When CmPdBi in F-43m is calculated with r²SCAN+rVV10, the sizes of spin moments (with spin-orbit coupling, Cm) is 6.66 μB.
When VPtSe5 in Cmcm is calculated with r²SCAN+rVV10, the exfoliation energy is 21.8 meV/Å², the exfoliation energy is 75 meV/atom, the layer states at Fermi level is 0.19 per eV per atom, the layer work function is 5.35 eV and the layer thickness between outermost nuclei is 3.80 Å.
When Mo2TaCN2 in P-6m2 is calculated with PBEsol, the density of states within about 0.4 eV of the Fermi level is 0.303 states/eV per atom.
When Sn3RhRu2Mg3 in P-62m is calculated with r2SCAN, the interband ε2 (3 eV) is 11 and the interband ε2 (5 eV) is 12.
In the lab, TeI4 (I41/amd) shows a = 16.12, c = 11.2 Å (tetragonal, X-ray diffraction). We ran BLYP on ε-tellurium tetraiodide (remark: it relaxed far from the starting structure) and found that its lattice constant a is 28.427 Å and its lattice constant c is 19.836 Å.
We ran r²SCAN with spin–orbit coupling on GeAsP in P1 and found that its valence spin splitting is 19 meV, its valence spin splitting coefficient α is 0.18 eV Å and its conduction spin splitting is 28 meV.
We ran r²SCAN+rVV10 on Pu4C2Br5 in C2/m and found that its states at the Fermi level is 0.43 per eV per atom.
We ran HSEsol on TcTi11Pb12O35F in Fmm2 (remark: the magnetic order is undecided) and found that its largest atomic moment is 1.11 μB and its magnetisation is 0.03 T.
When Ti2Mn2LaSr3O12 in R-3m is calculated with HSE06, the sizes of the largest moments within atomic spheres (Mn) is 2.98 μB and the sizes of the largest moments within atomic spheres (O) is 0.12 μB.
When Ir2LaSi2N in I4/mmm is calculated with r2SCAN, the mean Bader charge (La) is 1.78 e, the mean Bader charge (Ir) is -1.74 e, the mean Bader charge (Si) is 2.00 e and the mean Bader charge (N) is -2.31 e.
When interstitial H next to interstitial H in alpha-SnO in P4/nmm is calculated with HSE06 (remark: shallow levels aren't counted), the highest stable charge is 2 e and the lowest stable charge is 0 e.
We ran a photovoltaic cell's simulation (drift-diffusion, with HSE06's gap and AMSET on r²SCAN's bands) on LiBaSr2Sc2GaAs2O5 in I-4m2 (light: sun, lifetime: 1, gap: HSE06, bands: semilocal) and found that its cell efficiency in sunlight is 16.3 %, its open-circuit voltage in sunlight is 0.99 V, its short-circuit current per watt in sunlight is 205 mA/W and its fill factor in sunlight is 80 %.